Simulation summary

Q: What does r2SCAN give for La₂Rh₃CuAs₄ (space group P4̄m2)?
A: The calculated density is 8.46 g/cc.

Q: What does r2SCAN give for Zr5GaBi3 (space group P63/mcm)?
A: The R(450 nm) is 47 %, the R(550 nm) is 49 %, the R(633 nm) is 54 % and the R(650 nm) is 55 %.

Q: What does r2SCAN give for ilmenite-type MnTiO₃?
A: The binding energy per atom relative to free atoms is 6.11 eV/atom.

Task: estimate the PBEsol+DMFT result for SrCu₂O₃ (space group Pmmn) (at 10 GPa).
Answer: maximum long-time d-shell magnetic moment in the paramagnetic phase 0.776 μB and instantaneous d-shell moment (maximum over sites) 0.914 μB

Q: What does r2SCAN give for SnGeO4 (space group Cmmm) (+2.4% biaxial strain in the (100) plane, other dimensions held)?
A: The mean nearest-neighbour distance is 1.947 angstrom, the smallest first-neighbour distance of germanium is 1.887 angstrom and the maximum first-shell bond length around germanium is 1.984 angstrom.

Task: estimate the r2SCAN+rVV10 result for La₄Bi₂TeSe (space group P2/m).
Answer: band center ε_4p − E_F of occupied Se states -4.27 eV

Q: What does r2SCAN shifted to the HSE06 gap give for K₄Pa₃TaN₈ (space group R3̄m)?
A: The RI at 589 nm (polarization ⊥ c) is 2.76 and the refractive index for 589 nm light polarised parallel to the c-axis is 2.21.

Task: estimate the r2SCAN with HSE06 band edges result for antisite strontium on the zirconium sublattice (Sr_Zr) in SrZr₄(PO₄)₆ (space group R3̄) (site 6c at 0 0 0.15, in the growth that favours it most) (remark: further charges may be stable).
Answer: formation energy (E_F = E_g/2) 1.13 eV

Q: What does r2SCAN give for RbSr(CO₃)F (space group P6̄m2)?
A: The K_0 is 50 GPa.

Q: What does OFR2 give for HfCuSn (space group P63mc) (remark: doubtful: it includes the strain energy of another functional's geometry)?
A: The formation energy from the elements is -0.29 eV/atom.

Q: What does r2SCAN+rVV10 shifted to the HSE06 gap give for NbHTeS (space group R3m)?
A: The n(0) is 3.44, the ion-clamped dielectric constant is 11.8, the refractive index n (λ = 589 nm) is 4.06, the long-wavelength birefringence is 0.418, the optical birefringence at 589 nm is 0.609 and the direct absorption onset at α = 1 μm⁻¹ is 2.20 eV.

Q: What does r2SCAN give for Hg₂Zn₃STe₄ (space group R3m) (remark: doubtful: differences from other cells or methods may come from unequal k-meshes, smearings or other settings)?
A: The lowest optical-branch frequency at the BZ center (negative for an imaginary mode) is 17.75 1/cm.

Q: What does r2SCAN give for diopside (CaMgSi₂O₆)?
A: The phonon cutoff frequency is 1154 1/cm, the highest Γ-point LO phonon wavenumber is 1136 1/cm, the phonon band center is 480 1/cm, the equivalent Debye temperature for the first phonon frequency moment is 922 K, the largest gap in the vibrational density of states (VDOS) is 151 1/cm and the zero-point vibrational energy (ZPVE) is 89.4 meV/atom.
In experiments on CaMgSi2O6 (C2/c), the Debye temperature is 662 K (298 K, from elastic constants).

Q: What does r2SCAN give for Ag₂O (space group R3̄m) (+1.2% biaxial strain in the (0001) plane)?
A: The perpendicular strain ε_⊥ along the (0001) normal is -1.354 %.

Task: estimate the r2SCAN+U result for perovskite HoCrO₃ (remark: 4f levels left out).
Answer: convex hull distance ΔE_hull 0.0 meV/atom, calculated density 8.13 g/cc and total moment (4f moments not included) 0.00 μB per formula unit

Task: estimate the r2SCAN result for NiAlIO₆ (space group P4₂nm).
Answer: abs(m_spin) on Ni (SOC) 1.64 μB